Calculated properties

## Cu₂BaSiS₄ (P3₁21)
a calculation of effective masses (r2SCAN on HSE06's structure, without spin-orbit coupling) results
vertical energy spacing from the valence band edge to the next band below: 0.17 eV

## InGaN2 (P-4m2), -1% biaxial strain in the (100) plane
GFN1-xTB (tight binding) results
cell volume per atom: 14.7 Å³ per atom

## Ti₅P₂Te₄ (R-3m)
r2SCAN+rVV10 results
real part of the relative permittivity at 633 nm: 2.9
imaginary part of the dielectric function at 633 nm: 16

## PaAgCsSe₄ (P2₁/m)
r2SCAN+rVV10 results
Cs 5p orbital occupancy per atom: 6.0
band center ε_5p − EF of occupied Cs states: -8.96 eV
Ag 4d orbital occupancy per atom: 9.7
band center ε_4d − EF of occupied Ag states: -4.72 eV
Pa 6d orbital occupancy per atom: 2.8
Pa 5f orbital occupancy per atom: 1.7

## Co₃HfB (Pm-3m)
DFT-r2SCAN results
hafnium 5d density of states at the Fermi energy per eV per hafnium atom: 0.037
cobalt 3d density of states at the Fermi energy per eV per cobalt atom: 0.38
boron 2p density of states at the Fermi energy per eV per boron atom: 0.042

## MnCeAsO (P4/nmm), calculated at 300 K
DFT-r2SCAN results
median free path ℓ of the phonons that carry heat: 33 nm
median vg (heat carriers): 2.3 km s⁻¹
κ-weighted median phonon relaxation time: 15 ps

## Mo5Ge3 (I4/mcm), at 600 K
DFT-r2SCAN results
remark: metallic, and in good metals electrons carry most of the heat; the lattice part leaves out scattering by electrons, so may be too high
lattice heat conductivity: 4.2 W m⁻¹ K⁻¹
isotopically pure lattice thermal conductivity: 4.3 W m⁻¹ K⁻¹
lattice thermal conductivity κL for 100 nm grains: 3.4 W m⁻¹ K⁻¹
lattice thermal diffusivity: 1.5 mm²/s
isochoric heat capacity per unit volume: 2.71 MJ/(m³ K)
heat-capacity-weighted relative anharmonic linewidth (% of phonon frequency): 1.6

## Al₃ZnY (I4mm)
DFT-r2SCAN results
mean atoms-in-molecules (AIM) basin volume for Y: 17.1 Å^3
mean atoms-in-molecules (AIM) basin volume for Zn: 26.7 Å^3
mean atoms-in-molecules (AIM) basin volume for Al: 16.8 Å^3